Within r2SCAN+rVV10, the (10-1) surface plane of Zr$_{3}$Te$_{4}$ in C2/m (terminated by Te over Zr and, on the other side, terminated by Zr over Te and Te) is found to have an average surface energy of 0.84 J/m^2 and an azimuthally averaged mean surface stress (tensile > 0) of 0.1 N/m.

A (101)-oriented surface of uranium palladium germanide (UPd2Ge2) in I4/mmm (top layer U, then Pd and, on the other side, top layer Pd, then Ge) was studied in r2SCAN meta-GGA, where its average surface energy equals 1.36 J/m^2 and its azimuthally averaged mean surface stress (tensile > 0) equals 0.8 N/m.

Within r2SCAN meta-GGA, the (011) surface of NiSnTe in Pmn21 (ending in Sn over Te and, on the other side, ending in Sn over 2 Ni) is found to have an average surface energy of 0.80 J/m^2 and an azimuthally averaged mean surface stress (tensile > 0) of 0.6 N/m.

Within r2SCAN meta-GGA, the (10-11) surface plane of Nb$_{4}$VS$_{8}$ in P6$_{3}$/mmc (terminated by 2 S over V, 2 S, 2 S and 4 Nb and, on the other side, terminated by 2 S over 4 Nb) is found to have an average surface energy of 1.27 J/m^2 and an azimuthally averaged mean surface stress (tensile > 0) of 0.6 N/m.

The (01-12) surface plane of Ca$_{4}$PdO$_{6}$ in R-3c (terminated by a half layer of Ca over O) was studied in r2SCAN meta-GGA, where its average surface energy equals 1.44 J/m^2 and its azimuthally averaged mean surface stress (tensile > 0) equals 1.6 N/m.

The (11-1) surface plane of Cu$_{2}$CdGeTe$_{2}$Se$_{2}$ in C2 (terminated by CdTeSe over Ge and, on the other side, terminated by CuTe over CuSe) was studied in r2SCAN+rVV10, where its average surface energy equals 0.56 J/m^2 and its azimuthally averaged mean surface stress (tensile > 0) equals 0.6 N/m.

Within r2SCAN meta-GGA, the (010) surface plane of Sc$_{6}$Se$_{2}$S in P2$_{1}$/c (terminated by a half layer of Sc over S and, on the other side, terminated by a half layer of Sc over Se) is found to have an average surface energy of 1.26 J/m^2 and an azimuthally averaged mean surface stress (tensile > 0) of 1.3 N/m.

The (010) surface plane of Mo$_{5}$Al$_{22}$ in Fdd2 (terminated by Al over Al, Al and Mo and, on the other side, terminated by Al over Al and Mo) was studied in r2SCAN meta-GGA, where its average surface energy equals 1.51 J/m^2 and its azimuthally averaged mean surface stress (tensile > 0) equals 0.7 N/m.

Within r2SCAN+rVV10, the (021) surface plane of Ba$_{2}$MgBi$_{2}$ in Cmc2$_{1}$ (terminated by a half layer of BaBi over Mg and, on the other side, terminated by a half layer of BaBi over BaBi and Ba) is found to have an average surface energy of 0.68 J/m^2 and an azimuthally averaged mean surface stress (tensile > 0) of 0.0 N/m.

The (001) surface plane of YbRh$_{2}$Si$_{2}$ in I4/mmm (terminated by Yb over Si and, on the other side, terminated by Si over 2 Rh) was studied in r2SCAN meta-GGA, where its average surface energy equals 1.56 J/m^2 and its azimuthally averaged mean surface stress (tensile > 0) equals 0.1 N/m.

The (11-21) surface of PrCuCd in P-62m (ending in 2 Cu over 2 Pr and, on the other side, ending in CuCd over Pr) was studied in r2SCAN meta-GGA, where its average surface energy equals 0.98 J/m^2 and its azimuthally averaged mean surface stress (tensile > 0) equals 0.7 N/m.

The (011) surface plane of α-La$_{3}$Al$_{11}$ (terminated by Al over Al and La) was studied in r2SCAN meta-GGA, where its average surface energy equals 1.11 J/m^2 and its azimuthally averaged mean surface stress (tensile > 0) equals 1.0 N/m.

The (001) surface plane of IrIn$_{2}$ in Fddd (terminated by In over Ir and, on the other side, terminated by 2 In over In) was studied in r2SCAN meta-GGA, where its average surface energy equals 0.94 J/m^2 and its azimuthally averaged mean surface stress (tensile > 0) equals 1.4 N/m.

The (0001) surface plane of V$_{5}$Si$_{3}$ in P6$_{3}$/mcm (terminated by V$_{3}$Si$_{3}$ over 2 V and, on the other side, terminated by 2 V over V$_{3}$Si$_{3}$) was studied in r2SCAN meta-GGA, where its average surface energy equals 2.24 J/m^2 and its azimuthally averaged mean surface stress (tensile > 0) equals 2.2 N/m.

The (10-10) surface of Sr2Ni3CuSi2 in P3m1 (ending in SrNiCu over 2 Si and, on the other side, ending in SrNi2 over 2 Si) was studied in r2SCAN meta-GGA, where its average surface energy equals 1.54 J/m^2 and its azimuthally averaged mean surface stress (tensile > 0) equals 0.7 N/m.

The (100) surface plane of Be$_{2}$Sn$_{2}$AsP$_{3}$ in C2 (terminated by a half layer of AsP over BeSn) was studied in r2SCAN meta-GGA, where its average surface energy equals 0.98 J/m^2, its offset of the empty surface band minimum below the bulk CBM equals 0.51 eV and its azimuthally averaged mean surface stress (tensile > 0) equals 1.1 N/m.